## CaGa2Bi2 (#194)
r2SCAN results
volume of the conventional unit cell: 300.3 Å³
number of formula units Z: 2

## Ag2AlBS4 (#5)
MACE-MPA-0 (machine-learned potential) results
volume of the conventional unit cell (16 atoms): 304.4 Å³

## Fe2Pt3Cu (#123)
EAM (force field) results
volume of the conventional unit cell: 76.99 Å³
number of atoms in the cell: 6

## Bi2GeTe4 (#166)
r2SCAN+D4 results
volume of the conventional unit cell (hexagonal axes): 688.6 Å³
number of atoms in the cell: 21

## SrCaPb6 (P4/mmm)
PET-OMAD-S (machine-learned potential) results
volume of the conventional unit cell: 235.9 Å³
number of formula units Z: 1
volume per atom: 29.49 Å³

## MnPtCo2 (#123)
PBEsol results
volume of the conventional unit cell (Z = 1): 46.42 Å³
volume per atom: 11.61 Å³

## Al5GaP6 (#157)
PBEsol results
volume of the conventional unit cell: 246.5 Å³
number of formula units Z: 1

## Ca2Ag (#140)
PBEsol results
volume of the conventional unit cell: 355.8 Å³
number of formula units Z: 4
volume per atom: 29.65 Å³

## rhombohedral LaAlO3 (R-3c)
r2SCAN+D4 results
volume of the conventional unit cell (hexagonal axes): 324.8 Å³
number of atoms in the cell: 30

## Zn5SnS5Se (#6)
PBEsol results
volume of the conventional unit cell (Z = 1): 255.1 Å³

## BiGaTe2 (#166)
r2SCAN+rVV10 results
volume of the conventional unit cell (hexagonal axes, 12 atoms): 363.4 Å³

## Nb3VO10 (P1)
PBEsol results
volume of the conventional unit cell: 161.6 Å³
number of atoms in the cell: 14

## CaCo2GeP (#107)
MACE-MPA-0 (machine-learned potential) results
volume of the conventional unit cell: 153.7 Å³
number of formula units Z: 2

## Zn3Cd3S5Se (#1)
PBEsol results
volume of the conventional unit cell: 268.6 Å³
number of formula units Z: 1
volume per atom: 22.39 Å³

## Sr3TiVO7 (#107)
r2SCAN+U results
volume of the conventional unit cell: 306.5 Å³
number of formula units Z: 2
volume per atom: 12.77 Å³

## Al5GaNP3As2 (#6)
HSE06 results
volume of the conventional unit cell (Z = 1): 230.4 Å³

## AgCrSeTe (#160)
CHGNet 0.3.0 (machine-learned potential) results
volume of the conventional unit cell (hexagonal axes, 12 atoms): 332.2 Å³

## Cu2InAlSeS3 (P1)
PET-OMAD-S+D3(BJ) (machine-learned potential) results
volume of the conventional unit cell: 156.1 Å³
number of formula units Z: 1

## NaLiFe2P2 (P4mm)
MACE-MPA-0 (machine-learned potential) results
volume of the conventional unit cell: 90.87 Å³
number of atoms in the cell: 6

## HoNi2Ge2 (#139)
r2SCAN results
remark: not the ground state; doubtful: the cell isn't fully relaxed
volume of the conventional unit cell (Z = 2): 160.4 Å³
volume per atom: 16.04 Å³

## Ag3In (#139)
LDA results
volume of the conventional unit cell (8 atoms): 136.2 Å³

## BaPbSrCaTe4 (P2/m)
r2SCANh results
volume of the conventional unit cell (Z = 1): 299.4 Å³

## Ag
LDA results
volume of the conventional unit cell (4 atoms): 64.07 Å³

## FeCoB2 (P21/m)
r2SCAN results
volume of the conventional unit cell (Z = 2): 62.40 Å³